Within PBEsol, BiScO3 [#9] (+0.75% [001] uniaxial strain) is found to have a longest center-to-vertex distance in the Bi coordination polyhedron of 2.465 Å and an average strain perpendicular to the loading direction of -0.220 %.